First-principles data

Compound & Space group & System & Functional & Remark & Magnetic moment per atom [μ_B/atom] \\
\hline
RuOBr2 & Immm & - & r2SCAN+rVV10 & - & 0.0 \\
BaPb2Bi2 & I4/mmm & - & r2SCAN+rVV10 & - & 0.0 \\
cubic Hf2CuZn & Fm-3m, cubic & - & r2SCAN & - & 0.2 \\
Lu2W3O12 & Ia-3d & - & r2SCANh & - & 0.0 \\
orthorhombic Ce3NiSi3 & Imm2, orthorhombic & - & r2SCAN & - & 0.5 \\
trigonal Ti6Sn2O & P-3m1, trigonal & - & r2SCAN & the magnetic order is undecided & 0.0 \\
Ni2HfGa & Fm-3m & - & r2SCAN+rVV10 & - & 0.0 \\
orthorhombic Ni2Mn3O8 & Pmn2_1, orthorhombic & - & r2SCAN+U & - & 0.4 \\
triclinic V3Se4 & P-1, triclinic & +2.25% axial strain in the [100] direction & HSE06 & doubtful & 0.0 \\
monoclinic manganese(III) fluoride & C2/c, monoclinic & - & r2SCAN+U & - & 1.0 \\
monoclinic RbAgInBr6 & C2, monoclinic & - & r2SCAN+rVV10 & - & 0.0 \\
monoclinic In3NpBr6 & P2_1/c, monoclinic & - & r2SCAN+U & - & 0.4 \\
monoclinic NaGd2OsO6 & P2_1/c, monoclinic & - & r2SCAN & - & 0.0 \\
tetragonal MnIr4CuGa2 & P4/mmm, tetragonal & - & GAM & - & 0.0 \\
rhombohedral ordered USe0.5S0.5 & R-3m, rhombohedral & - & r2SCAN & - & 0.0 \\
SrY3O5 & Cmcm & - & r2SCAN+rVV10 & - & 0.0 \\
Ce3NbO4S3 & Pbam & - & r2SCAN & - & 0.3 \\
KNi2P4 & I4/mmm & - & r2SCAN & - & 0.0 \\
triclinic C20H4B2F10 & P-1, triclinic & - & HSE06+D3 & - & 0.0 \\
tetragonal Hf4NiSi & P4/mcc, tetragonal & - & r2SCAN & - & 0.1 \\
hexagonal rubidium hexafluorouranate(IV) & P-62m, hexagonal & - & LDA+U & - & 0.2 \\
orthorhombic Ni2RhSe4 & Imma, orthorhombic & - & r2SCAN & - & 0.0 \\
orthorhombic Mg2HgZnS4 & Pmn2_1, orthorhombic & - & r2SCAN & - & 0.0 \\
monoclinic HfZrTi2Mn8 & Cm, monoclinic & - & r2SCAN & - & 0.7 \\